| compound | symmetry | theory | result |
|---|---|---|---|
| Zn2SiO4 | Pmn2_1, orthorhombic | r2SCAN | unit-cell volume 174.7 Å³; number of atoms in the cell 14 |
| Zn2PtO4 | Cm, monoclinic | r2SCAN | cell volume 1254 Å³; number of formula units Z 16 |
| SrPt2As2 | Pbcn, orthorhombic | HSE06 | unit cell volume 438.2 Å³; number of formula units Z 4; volume per atom 21.91 Å³ |
| MgTi4O8 | R-3m, rhombohedral | PBEsol | unit-cell volume (hexagonal axes, Z = 3) 432.3 Å³ |
| Mg2HgO3 | P42/mmc | PET-MAD-S 1.6 (machine-learned potential) | volume of the conventional unit cell 202.9 Å³; number of formula units Z 2 |
| In4GaAsPSb3 | Cm | PET-OMAD-S (machine-learned potential) | volume of the conventional unit cell 599.7 Å³; number of formula units Z 2; volume per atom 29.98 Å³ |
| KLuS2 | R-3m, rhombohedral | r2SCAN+rVV10 | unit cell volume (hexagonal axes) 292.6 Å³; number of formula units Z 3 |
| BeSiCO | I2_12_12_1, orthorhombic | PBEsol | cell volume V 145.6 Å³; number of formula units Z 4 |
| Nb3SnGe5 | C2, monoclinic | MACE-MPA-0 (machine-learned potential) | volume of the conventional unit cell 306.4 Å³; number of atoms in the cell 18 |
| BiSbO3 | R-3, rhombohedral | r2SCAN | cell volume V (hexagonal axes) 478.9 Å³; number of atoms in the cell 30 |
| Cu2SiO3 | Cmc2_1, orthorhombic | SevenNet-0 (machine-learned potential) | unit cell volume (24 atoms) 308.2 Å³ |
| TiNbCu2 | Pmm2, orthorhombic | PBE | unit cell volume (Z = 1) 59.79 Å³ |
| CoGaGe | P4/nmm, tetragonal | PBEsol | unit-cell volume (Z = 2) 83.79 Å³ |
| vacancy-ordered double perovskite Rb2TiCl6 | Fm-3m, cubic | LDA | volume of the conventional unit cell (Z = 4) 872.1 Å³ |
| HgPo | Fm-3m | r2SCAN | unit cell volume (8 atoms) 243.8 Å³ |
| Sc3Al2N5 | Immm, orthorhombic | PET-MAD-S 1.6 (machine-learned potential) | cell volume (20 atoms) 202.0 Å³ |